According to optB88-vdW, orthorhombic CrC₆O₆ (Pnma) has a volume of the conventional unit cell (Z = 4) of 764.4 Å³ and a volume per atom of 14.70 Å³.

According to HSE06 hybrid DFT, rhombohedral Ag₄CaP₂ (R3̄m) has a volume of the conventional unit cell (hexagonal axes, 21 atoms) of 398.6 Å³.

According to r2SCAN meta-GGA, tetragonal SnCdCuAgSe₄ (I4̄) has a volume of the conventional unit cell of 419.5 Å³ and a number of atoms in the cell of 16.

According to DFT-LDA, monoclinic ordered Cd₀.₅Mg₀.₅WO₄ (P2) has a volume of the conventional unit cell (12 atoms) of 137.2 Å³.

At the r2SCAN meta-GGA level, orthorhombic BiSc₄Se₃ (Pmmm) shows a volume of the conventional unit cell of 177.5 Å³ and a number of formula units Z of 1.

According to MACE-MPA-0 (machine-learned potential), orthorhombic IrMnZr (Imma) has a volume of the conventional unit cell (12 atoms) of 192.9 Å³.

At the HSEsol level, hexagonal BaS (P6₃/mmc) shows a volume of the conventional unit cell (Z = 6) of 383.6 Å³.

According to r2SCAN meta-GGA, trigonal Fe₂SrSe₆ (P3̄1m) (remark: doubtful) has a volume of the conventional unit cell of 226.1 Å³ and a number of formula units Z of 1.

According to DFT (PBEsol), tetragonal SiGe₃ (P4̄m2) has a volume of the conventional unit cell of 88.77 Å³ and a number of formula units Z of 1.

According to DFT (PBE), cubic perovskite CdRbCl₃ has a volume of the conventional unit cell (5 atoms) of 146.3 Å³.

At the PBE+D3(BJ) level, monoclinic BiSbS₃ (Cm) shows a volume of the conventional unit cell (Z = 4) of 483.1 Å³.

According to r2SCAN meta-GGA, cubic MnCd₃Se₄ (P4̄3m) has a volume of the conventional unit cell (Z = 1) of 223.3 Å³ and a volume per atom of 27.91 Å³.

According to r²SCAN+rVV10, monoclinic MoZr₃N₅ (P2₁/m) has a volume of the conventional unit cell (Z = 4) of 450.4 Å³.

At the r2SCAN meta-GGA level, Li2Mg3Cl8 (C2/m) shows a volume of the conventional unit cell (26 atoms) of 551.2 Å³ and a volume per atom of 21.20 Å³.

At the r2SCAN meta-GGA level, TiWC2 (R-3m) shows a volume of the conventional unit cell (hexagonal axes) of 364.7 Å³, a number of atoms in the cell of 36 and a volume per atom of 10.13 Å³.

According to r2SCAN meta-GGA, Sc3Hf6Os3PtSi (P63/mmc) has a volume of the conventional unit cell of 538.2 Å³ and a number of atoms in the cell of 28.